{"compound": "K5AuP2 (11-20)", "space_group": "R-3m, #166", "system": "5.6-Å-thick slab", "method": "HSE06", "CBM depth below vacuum [eV]": 1.5}
{"compound": "InGa4PAs4 (010)", "space_group": "Imm2, #44", "system": "8.1-Å-thick slab", "method": "HSE06", "CBM depth below vacuum [eV]": 3.7}
{"compound": "CaY2Te2Se2 (001)", "space_group": "P2/m, #10", "system": "outermost layer a half layer of Ca, subsurface Te, from the bulk band edges", "method": "r²SCAN+rVV10", "CBM depth below vacuum [eV]": 2.2}
{"compound": "CsYMo2O8 (100)", "space_group": "P2/c, #13", "system": "outermost layer a half layer of Cs, subsurface O, from the bulk band edges", "method": "HSE06", "CBM depth below vacuum [eV]": 1.0}
{"compound": "Ag2CdSiSe2S2", "space_group": "C2", "system": "(110) surface, ending in half a plane of Cd over Se, from the bulk band edges", "method": "r2SCAN", "CBM depth below vacuum [eV]": 4.4}
{"compound": "CsIF", "space_group": "I4/mmm", "system": "(101) surface, 8.5 Å film", "method": "HSE06", "CBM depth below vacuum [eV]": 2.2}
{"compound": "In4GeSb2Te (001)", "space_group": "I-42m, #121", "system": "outermost layer a half layer of In, subsurface 2 Sb, from the bulk band edges", "method": "r²SCAN+rVV10", "CBM depth below vacuum [eV]": 4.4}
{"compound": "Hf3Zr2Se10", "system": "neutral hafnium antisite on the zirconium site (Hf_Zr) in a sheet, supercell of 30 atoms", "method": "MS1", "CBM depth below vacuum [eV]": 5.0}
{"compound": "ScSbSe3 (001)", "space_group": "P21/m, #11", "system": "outermost layer Se, subsurface Se and Sb, from the bulk band edges", "method": "r²SCAN+rVV10", "CBM depth below vacuum [eV]": 4.6}
{"compound": "Be2Sn2AsP3", "space_group": "C2", "system": "(100) surface, ending in half a plane of P over BeSn, from the bulk band edges", "method": "HSE06", "CBM depth below vacuum [eV]": 4.2}
{"compound": "Ba3GeO5 (100)", "space_group": "I4/mcm, #140", "system": "outermost layer Ba, subsurface 2 O, from the bulk band edges", "method": "r2SCAN", "CBM depth below vacuum [eV]": -0.2}
{"compound": "Al2AsP (110)", "space_group": "I-42d, #122", "system": "outermost layer Al2AsP, subsurface Al2AsP, from the bulk band edges", "method": "r2SCAN", "CBM depth below vacuum [eV]": 3.9}
{"compound": "Ba2LaAg5S6 (010)", "space_group": "C2/m, #12", "system": "outermost layer Ba2LaAg5S6, subsurface Ba2LaAg5S6, from the bulk band edges", "method": "HSE06", "CBM depth below vacuum [eV]": 2.7}
{"compound": "BaCaCdSb2 (100)", "space_group": "Cmc21, #36", "system": "9.4-Å-thick slab", "method": "r2SCAN", "CBM depth below vacuum [eV]": 2.8}
{"compound": "delafossite CuScO2 (01-15)", "space_group": "R-3m, #166", "system": "outermost layer a half layer of Cu, subsurface ScO2, from the bulk band edges", "method": "HSE06", "CBM depth below vacuum [eV]": 1.6}
{"compound": "CaYCuS3 (011)", "space_group": "Cmcm, #63", "system": "outermost layer Cu, subsurface S, from the bulk band edges", "method": "HSE06", "CBM depth below vacuum [eV]": 4.2}